Computed values

crystal & symmetry & system & method & remark & result \\
\hline
SrBr$_2$ & Pnma, No. 62 & holes & HSE06 + spin-orbit coupling & - & thermopower S with 1e+18 carriers/cm³ at 900 K 784 uV/K; thermopower S with 1e+19 carriers/cm³ at 900 K 586 uV/K; thermopower S with 1e+20 carriers/cm³ at 900 K 388 uV/K; thermopower S with 1e+21 carriers/cm³ at 900 K 194 uV/K \\
PtSiSb & Pbca, No. 61 & holes & r²SCAN + spin-orbit coupling & The undoped crystal's own electrons and holes change the coefficient by 10 μV/K or more up to 10¹⁸ per cm³ at 300 K, up to 10¹⁹ at 600 K and up to 10²⁰ at 900 K, and the second set's often at heavier doping and lower temperature too. Those values hang on the gap, and on giving electrons and holes the same relaxation time. HSE06 gives these bands a gap of 0.40 eV & thermopower S with 1e+18 carriers/cm³ at 900 K 114 uV/K; thermopower S with 1e+19 carriers/cm³ at 900 K 139 uV/K; thermopower S with 1e+20 carriers/cm³ at 900 K 232 uV/K; thermopower S with 1e+21 carriers/cm³ at 900 K 114 uV/K \\
β-CaAlF$_5$ & - & electrons & HSE06 + spin-orbit coupling & - & thermopower S with 1e+18 carriers/cm³ at 900 K -564 uV/K; thermopower S with 1e+19 carriers/cm³ at 900 K -367 uV/K; thermopower S with 1e+20 carriers/cm³ at 900 K -181 uV/K \\
Sr$_2$CaMgSe$_4$ & P2/m, No. 10 & electrons & HSE06 + spin-orbit coupling & - & thermopower S with 1e+18 carriers/cm³ at 900 K -634 uV/K; thermopower S with 1e+19 carriers/cm³ at 900 K -436 uV/K; thermopower S with 1e+20 carriers/cm³ at 900 K -246 uV/K; thermopower S with 1e+21 carriers/cm³ at 900 K -93 uV/K \\
Pb$_4$SeBr$_6$ & Imm2, No. 44 & electrons & r²SCAN + spin-orbit coupling & - & thermopower S with 1e+18 carriers/cm³ at 900 K -631 uV/K; thermopower S with 1e+19 carriers/cm³ at 900 K -433 uV/K; thermopower S with 1e+20 carriers/cm³ at 900 K -243 uV/K; thermopower S with 1e+21 carriers/cm³ at 900 K -77 uV/K \\
MgZn$_2$WN$_4$ & I$\bar{4}$2m, No. 121 & holes & r²SCAN + spin-orbit coupling & - & thermopower S with 1e+18 carriers/cm³ at 900 K 805 uV/K; thermopower S with 1e+19 carriers/cm³ at 900 K 607 uV/K; thermopower S with 1e+20 carriers/cm³ at 900 K 412 uV/K; thermopower S with 1e+21 carriers/cm³ at 900 K 231 uV/K \\
CaB$_4$O$_6$F$_2$ & P$\bar{1}$, No. 2 & holes & r²SCAN + spin-orbit coupling & The holes are so heavy that they may hop rather than move in bands, which the calculation assumes & thermopower S with 1e+18 carriers/cm³ at 900 K 826 uV/K; thermopower S with 1e+19 carriers/cm³ at 900 K 627 uV/K; thermopower S with 1e+20 carriers/cm³ at 900 K 428 uV/K; thermopower S with 1e+21 carriers/cm³ at 900 K 225 uV/K \\
4H-ZnS & - & holes & r²SCAN + spin-orbit coupling & - & thermopower S with 1e+18 carriers/cm³ at 900 K 721 uV/K; thermopower S with 1e+19 carriers/cm³ at 900 K 523 uV/K; thermopower S with 1e+20 carriers/cm³ at 900 K 327 uV/K; thermopower S with 1e+21 carriers/cm³ at 900 K 146 uV/K \\
Bi$_2$GeO$_5$ & Cmc2$_1$, No. 36 & holes & r²SCAN + spin-orbit coupling & - & thermopower S with 1e+18 carriers/cm³ at 900 K 795 uV/K; thermopower S with 1e+19 carriers/cm³ at 900 K 597 uV/K; thermopower S with 1e+20 carriers/cm³ at 900 K 400 uV/K; thermopower S with 1e+21 carriers/cm³ at 900 K 210 uV/K \\
K3(B12H12)Br & R-3m & holes & HSE06 + spin-orbit coupling & - & thermopower S with 1e+18 carriers/cm³ at 900 K 796 uV/K; thermopower S with 1e+19 carriers/cm³ at 900 K 598 uV/K; thermopower S with 1e+20 carriers/cm³ at 900 K 399 uV/K; thermopower S with 1e+21 carriers/cm³ at 900 K 198 uV/K \\
Cd$_2$OSe & I$\bar{4}$2d, No. 122 & holes & HSE06 + spin-orbit coupling & - & thermopower S with 1e+18 carriers/cm³ at 900 K -46 uV/K; thermopower S with 1e+19 carriers/cm³ at 900 K 536 uV/K; thermopower S with 1e+20 carriers/cm³ at 900 K 363 uV/K; thermopower S with 1e+21 carriers/cm³ at 900 K 182 uV/K \\
B-type Y$_2$O$_3$ & - & holes & HSE06 + spin-orbit coupling & - & thermopower S with 1e+18 carriers/cm³ at 900 K 846 uV/K; thermopower S with 1e+19 carriers/cm³ at 900 K 647 uV/K; thermopower S with 1e+20 carriers/cm³ at 900 K 449 uV/K; thermopower S with 1e+21 carriers/cm³ at 900 K 253 uV/K \\
KIn3Cr2O8(OH)6 & R-3m & electrons & r²SCAN + spin-orbit coupling & The electrons are so heavy that they may hop rather than move in bands, which the calculation assumes & thermopower S with 1e+18 carriers/cm³ at 900 K -837 uV/K; thermopower S with 1e+19 carriers/cm³ at 900 K -638 uV/K; thermopower S with 1e+20 carriers/cm³ at 900 K -440 uV/K; thermopower S with 1e+21 carriers/cm³ at 900 K -240 uV/K \\
As$_8$Te$_9$ & R$\bar{3}$m, No. 166 & holes & HSE06 + spin-orbit coupling & - & thermopower S with 1e+18 carriers/cm³ at 900 K -40 uV/K; thermopower S with 1e+20 carriers/cm³ at 900 K 46 uV/K \\
BaGaAlSe$_4$ & P4/nbm, No. 125 & holes & HSE06 + spin-orbit coupling & - & thermopower S with 1e+18 carriers/cm³ at 900 K 703 uV/K; thermopower S with 1e+19 carriers/cm³ at 900 K 505 uV/K; thermopower S with 1e+20 carriers/cm³ at 900 K 309 uV/K; thermopower S with 1e+21 carriers/cm³ at 900 K 124 uV/K \\
ilmenite ZnSnO$_3$ & - & electrons & r²SCAN + spin-orbit coupling & - & thermopower S with 1e+18 carriers/cm³ at 900 K -448 uV/K; thermopower S with 1e+19 carriers/cm³ at 900 K -254 uV/K; thermopower S with 1e+20 carriers/cm³ at 900 K -96 uV/K \\